With r2SCAN, we obtain for Mg6Pd2In (Immm) a plasma frequency of 4.51 eV, a rms Fermi velocity of 6.75 ×10⁵ m/s, a resistivity times mean free path of 17.8 ×10⁻¹⁶ Ω m², a lowest plasma frequency of 4.15 eV, a highest plasma frequency of 4.83 eV and a resistivity times mean free path along best axis of 15.4 ×10⁻¹⁶ Ω m².

Calculations on LaAu4Zn2Al (R-3m) with r2SCAN yield a plasma frequency of 5.37 eV, a rms Fermi velocity of 8.14 ×10⁵ m/s, a resistivity times mean free path of 14.8 ×10⁻¹⁶ Ω m², a lowest plasma frequency of 3.64 eV, a highest plasma frequency of 6.05 eV and a resistivity times mean free path along best axis of 12.1 ×10⁻¹⁶ Ω m².

With r2SCAN, we obtain for Sc4SiCSb (Cmcm) a plasma frequency of 2.23 eV, a rms Fermi velocity of 2.34 ×10⁵ m/s, a resistivity times mean free path of 25.1 ×10⁻¹⁶ Ω m², a lowest plasma frequency of 2.08 eV, a highest plasma frequency of 2.35 eV and a resistivity times mean free path along best axis of 22.7 ×10⁻¹⁶ Ω m².

Calculations on MgAuAl (Pnma) with r2SCAN yield a plasma frequency of 5.75 eV, a rms Fermi velocity of 8.58 ×10⁵ m/s, a resistivity times mean free path of 13.7 ×10⁻¹⁶ Ω m², a lowest plasma frequency of 5.34 eV, a highest plasma frequency of 6.11 eV and a resistivity times mean free path along best axis of 11.8 ×10⁻¹⁶ Ω m².

With r2SCAN, we obtain for MgAu4Zn2 (I4/mmm) a plasma frequency of 6.87 eV, a rms Fermi velocity of 11.2 ×10⁵ m/s, a resistivity times mean free path of 12.6 ×10⁻¹⁶ Ω m², a lowest plasma frequency of 6.08 eV, a highest plasma frequency of 7.24 eV and a resistivity times mean free path along best axis of 11.9 ×10⁻¹⁶ Ω m².

With r2SCAN, we obtain for LaScRuO6 (P312) a plasma frequency of 0.97 eV, a rms Fermi velocity of 1.10 ×10⁵ m/s, a resistivity times mean free path of 62.2 ×10⁻¹⁶ Ω m², a lowest plasma frequency of 0.73 eV, a highest plasma frequency of 1.33 eV and a resistivity times mean free path along best axis of 34.1 ×10⁻¹⁶ Ω m².

With r2SCAN, we obtain for MgPdSn (Pnma) a plasma frequency of 4.79 eV, a rms Fermi velocity of 8.05 ×10⁵ m/s, a resistivity times mean free path of 18.2 ×10⁻¹⁶ Ω m², a lowest plasma frequency of 3.86 eV, a highest plasma frequency of 5.95 eV and a resistivity times mean free path along best axis of 12.3 ×10⁻¹⁶ Ω m².

Calculations on AgAuZn (Imm2) with r2SCAN yield a plasma frequency of 8.67 eV, a rms Fermi velocity of 13.6 ×10⁵ m/s, a resistivity times mean free path of 9.09 ×10⁻¹⁶ Ω m², a lowest plasma frequency of 8.20 eV, a highest plasma frequency of 8.95 eV and a resistivity times mean free path along best axis of 8.47 ×10⁻¹⁶ Ω m².

With r2SCAN, we obtain for Ca2LaPtO6 (P21/c) a plasma frequency of 0.50 eV, a rms Fermi velocity of 0.71 ×10⁵ m/s, a resistivity times mean free path of 156 ×10⁻¹⁶ Ω m², a lowest plasma frequency of 0.43 eV, a highest plasma frequency of 0.53 eV and a resistivity times mean free path along best axis of 135 ×10⁻¹⁶ Ω m².

With r2SCAN, we obtain for EuPdPt (Imma) a plasma frequency of 3.26 eV, a rms Fermi velocity of 3.14 ×10⁵ m/s, a resistivity times mean free path of 16.4 ×10⁻¹⁶ Ω m², a lowest plasma frequency of 2.82 eV, a highest plasma frequency of 3.72 eV and a resistivity times mean free path along best axis of 13.3 ×10⁻¹⁶ Ω m².

Calculations on Ni2Rh2GeSi (Pmc21) with r2SCAN yield a plasma frequency of 2.55 eV, a rms Fermi velocity of 2.10 ×10⁵ m/s, a resistivity times mean free path of 17.1 ×10⁻¹⁶ Ω m², a lowest plasma frequency of 2.20 eV, a highest plasma frequency of 2.89 eV and a resistivity times mean free path along best axis of 14.6 ×10⁻¹⁶ Ω m².

With r2SCAN, we obtain for Zr6PdGe2 (P-62m) a plasma frequency of 2.94 eV, a rms Fermi velocity of 2.78 ×10⁵ m/s, a resistivity times mean free path of 17.0 ×10⁻¹⁶ Ω m², a lowest plasma frequency of 1.90 eV, a highest plasma frequency of 4.33 eV and a resistivity times mean free path along best axis of 8.34 ×10⁻¹⁶ Ω m².

With r²SCAN+rVV10, we obtain for Ni3Bi2Te2 (C2/m) a plasma frequency of 3.22 eV, a rms Fermi velocity of 3.94 ×10⁵ m/s, a resistivity times mean free path of 19.7 ×10⁻¹⁶ Ω m², a lowest plasma frequency of 3.13 eV, a highest plasma frequency of 3.29 eV and a resistivity times mean free path along best axis of 18.3 ×10⁻¹⁶ Ω m².

Calculations on CaLaB12 (Fm-3m) with r2SCAN yield a plasma frequency of 3.99 eV, a rms Fermi velocity of 8.93 ×10⁵ m/s and a resistivity times mean free path of 27.9 ×10⁻¹⁶ Ω m².

With r2SCAN, we obtain for Ca3PtAl3Sn2 (P-62m) a plasma frequency of 3.35 eV, a rms Fermi velocity of 5.82 ×10⁵ m/s, a resistivity times mean free path of 27.5 ×10⁻¹⁶ Ω m², a lowest plasma frequency of 3.06 eV, a highest plasma frequency of 3.49 eV and a resistivity times mean free path along best axis of 26.1 ×10⁻¹⁶ Ω m².

With r2SCAN, we obtain for MgAg4Ga4 (C2/m) a plasma frequency of 6.57 eV, a rms Fermi velocity of 9.48 ×10⁵ m/s, a resistivity times mean free path of 11.4 ×10⁻¹⁶ Ω m², a lowest plasma frequency of 6.39 eV, a highest plasma frequency of 6.76 eV and a resistivity times mean free path along best axis of 11.0 ×10⁻¹⁶ Ω m².

With r2SCAN, we obtain for Ca3LaSn2 (Pmc21) a plasma frequency of 1.29 eV, a rms Fermi velocity of 2.20 ×10⁵ m/s, a resistivity times mean free path of 70.1 ×10⁻¹⁶ Ω m², a lowest plasma frequency of 0.99 eV, a highest plasma frequency of 1.46 eV and a resistivity times mean free path along best axis of 56.7 ×10⁻¹⁶ Ω m².

With r2SCAN, we obtain for La2Ag3Ga4Al (P-4m2) a plasma frequency of 4.61 eV, a rms Fermi velocity of 6.58 ×10⁵ m/s, a resistivity times mean free path of 16.3 ×10⁻¹⁶ Ω m², a lowest plasma frequency of 3.53 eV, a highest plasma frequency of 5.06 eV and a resistivity times mean free path along best axis of 13.6 ×10⁻¹⁶ Ω m².

Calculations on ScGa2 (Imma) with r2SCAN yield a plasma frequency of 4.33 eV, a rms Fermi velocity of 4.91 ×10⁵ m/s, a resistivity times mean free path of 13.7 ×10⁻¹⁶ Ω m², a lowest plasma frequency of 4.01 eV, a highest plasma frequency of 4.85 eV and a resistivity times mean free path along best axis of 10.4 ×10⁻¹⁶ Ω m².

With r2SCAN, we obtain for La8Sn2Si (C2/m) a plasma frequency of 2.01 eV, a rms Fermi velocity of 2.22 ×10⁵ m/s, a resistivity times mean free path of 29.2 ×10⁻¹⁶ Ω m², a lowest plasma frequency of 1.89 eV, a highest plasma frequency of 2.23 eV and a resistivity times mean free path along best axis of 24.3 ×10⁻¹⁶ Ω m².

With r2SCAN, we obtain for SrGa2Al4 (Cmmm) a plasma frequency of 6.28 eV, a rms Fermi velocity of 8.66 ×10⁵ m/s, a resistivity times mean free path of 11.9 ×10⁻¹⁶ Ω m², a lowest plasma frequency of 5.30 eV, a highest plasma frequency of 6.85 eV and a resistivity times mean free path along best axis of 10.6 ×10⁻¹⁶ Ω m².

Calculations on Fe3Al2Si (P-3m1) with r2SCAN yield a plasma frequency of 3.61 eV, a rms Fermi velocity of 3.61 ×10⁵ m/s, a resistivity times mean free path of 15.3 ×10⁻¹⁶ Ω m², a lowest plasma frequency of 3.53 eV, a highest plasma frequency of 3.77 eV and a resistivity times mean free path along best axis of 14.1 ×10⁻¹⁶ Ω m².

With r2SCAN, we obtain for Ag3Zn3Al (P63/m) a plasma frequency of 7.62 eV, a rms Fermi velocity of 12.2 ×10⁵ m/s, a resistivity times mean free path of 10.7 ×10⁻¹⁶ Ω m², a lowest plasma frequency of 7.35 eV, a highest plasma frequency of 8.15 eV and a resistivity times mean free path along best axis of 9.72 ×10⁻¹⁶ Ω m².

Calculations on CrFe14Si (Cmmm) with r2SCAN yield a plasma frequency of 3.63 eV, a rms Fermi velocity of 3.23 ×10⁵ m/s, a resistivity times mean free path of 14.9 ×10⁻¹⁶ Ω m², a lowest plasma frequency of 3.51 eV, a highest plasma frequency of 3.77 eV and a resistivity times mean free path along best axis of 14.0 ×10⁻¹⁶ Ω m².

Calculations on HfRhGe (Pnma) with r2SCAN yield a plasma frequency of 3.03 eV, a rms Fermi velocity of 3.03 ×10⁵ m/s, a resistivity times mean free path of 16.8 ×10⁻¹⁶ Ω m², a lowest plasma frequency of 2.66 eV, a highest plasma frequency of 3.36 eV and a resistivity times mean free path along best axis of 14.1 ×10⁻¹⁶ Ω m².

Calculations on Ta2Fe3Al (P63/mmc) with r2SCAN yield a plasma frequency of 1.93 eV, a rms Fermi velocity of 2.07 ×10⁵ m/s, a resistivity times mean free path of 30.6 ×10⁻¹⁶ Ω m², a lowest plasma frequency of 1.83 eV, a highest plasma frequency of 2.11 eV and a resistivity times mean free path along best axis of 25.8 ×10⁻¹⁶ Ω m².

Calculations on La2NiGa12 (P4/nbm) with r2SCAN yield a plasma frequency of 3.85 eV, a rms Fermi velocity of 6.87 ×10⁵ m/s, a resistivity times mean free path of 26.4 ×10⁻¹⁶ Ω m², a lowest plasma frequency of 2.26 eV, a highest plasma frequency of 4.44 eV and a resistivity times mean free path along best axis of 20.7 ×10⁻¹⁶ Ω m².

With r2SCAN, we obtain for Co2Sn3 (R-3c) a plasma frequency of 3.76 eV, a rms Fermi velocity of 5.11 ×10⁵ m/s, a resistivity times mean free path of 20.9 ×10⁻¹⁶ Ω m², a lowest plasma frequency of 2.90 eV, a highest plasma frequency of 4.13 eV and a resistivity times mean free path along best axis of 17.7 ×10⁻¹⁶ Ω m².

Calculations on Ca2Au3In6 (P-62m) with r2SCAN yield a plasma frequency of 3.96 eV, a rms Fermi velocity of 7.04 ×10⁵ m/s, a resistivity times mean free path of 23.8 ×10⁻¹⁶ Ω m², a lowest plasma frequency of 3.26 eV, a highest plasma frequency of 5.07 eV and a resistivity times mean free path along best axis of 13.5 ×10⁻¹⁶ Ω m².

Calculations on ordered Hf1.5Zr0.5Rh (P4/mmm) with r2SCAN yield a plasma frequency of 4.13 eV, a rms Fermi velocity of 4.29 ×10⁵ m/s, a resistivity times mean free path of 13.2 ×10⁻¹⁶ Ω m², a lowest plasma frequency of 2.99 eV, a highest plasma frequency of 4.59 eV and a resistivity times mean free path along best axis of 10.8 ×10⁻¹⁶ Ω m².

With r2SCAN, we obtain for Pd2Ge3 (Pnma) a plasma frequency of 3.66 eV, a rms Fermi velocity of 6.80 ×10⁵ m/s, a resistivity times mean free path of 25.9 ×10⁻¹⁶ Ω m², a lowest plasma frequency of 1.75 eV, a highest plasma frequency of 4.79 eV and a resistivity times mean free path along best axis of 14.5 ×10⁻¹⁶ Ω m².

Calculations on Pd9InSn2 (P4/mmm) with r2SCAN yield a plasma frequency of 3.63 eV, a rms Fermi velocity of 3.74 ×10⁵ m/s, a resistivity times mean free path of 16.2 ×10⁻¹⁶ Ω m², a lowest plasma frequency of 3.32 eV, a highest plasma frequency of 3.78 eV and a resistivity times mean free path along best axis of 15.7 ×10⁻¹⁶ Ω m².